Compound & Symmetry & Case & Functional & Remark & Result \\
\hline
Cs3TlF4 & R3m & +1% biaxial strain in the (0001) plane & r²SCAN & - & lowest optical phonon at the zone centre (negative if imaginary) 34.61 cm⁻¹ \\
Ag2ZnSnCl6 & R3 & - & r²SCAN & - & electrons per atom (filled shells, Sn 5p) 1.3; electrons per atom (filled shells, Cl 3p) 5.6; band centre from the valence band top (filled shells, Cl 3p) -2.87 eV \\
KAuBr2 & P63/mmc & - & rSCAN & doubtful: it includes the strain energy of another functional's geometry & energy of formation -1.1 eV/atom \\
NbAs & P63/mmc & - & r²SCAN & - & states at the Fermi level per eV per atom of its element (Nb 4d) 0.80; states at the Fermi level per eV per atom of its element (As 4s) 0.005; states at the Fermi level per eV per atom of its element (As 4p) 0.067 \\
C10H10CdCl2N2S2 & Fdd2 & - & r²SCAN+rVV10 & - & energy of formation -0.2 eV/atom \\
CaLa2TiO6 & P21/c & - & r²SCAN & - & bulk over shear modulus 2.15; longitudinal sound speed 6.57 km/s; transverse sound speed 3.52 km/s; mean sound speed 3.93 km/s; Debye temperature 490 K; minimum lattice thermal conductivity 1.3 W/(m K) \\
LuCo2CmO6 & Pmc21 & - & r²SCAN+U & - & net moment 0.00 μB per formula unit \\
CsCl-type TiRu & - & Na_{Ti} defect, 1 in 16 & GAM & doubtful: it includes the strain energy of another functional's geometry & substitution energy 4.6 eV \\